With DFT (PBEsol), we obtain for K2Na4BiAs (Pmm2, #25) a unit cell volume of 258.6 Å³ and a number of formula units Z of 1.
With DFT (r2SCAN), we obtain for Mg6Ge2Si (Immm, #71) a unit cell volume of 385.4 Å³ and a number of atoms in the cell of 18.
With vdW-DF2, we obtain for rock-salt HfN (Fm-3m) a unit-cell volume of 99.36 Å³ and a number of formula units Z of 4.
Calculations on NbVRu2 (P4/mmm) with DFT (r2SCAN) yield a unit cell volume of 58.32 Å³ and a number of formula units Z of 1.
With DFT (r2SCAN), we obtain for CrFePt2 (Pmm2, #25) (remark: not the ground state) a volume of the unit cell of 58.32 Å³ and a number of atoms in the cell of 4.
Calculations on rock-salt caesium fluoride (Fm-3m, #225) with DFT (LDA) yield a conventional cell volume of 195.1 Å³ and a number of atoms in the cell of 8.
With DFT (PBEsol), we obtain for ordered RuGe0.25Si0.75 (R3, #146) a conventional cell volume (hexagonal axes, 24 atoms) of 317.8 Å³.
With r²SCAN+rVV10, we obtain for BPSe2S2 (C2) a cell volume V of 247.4 Å³ and a number of formula units Z of 2.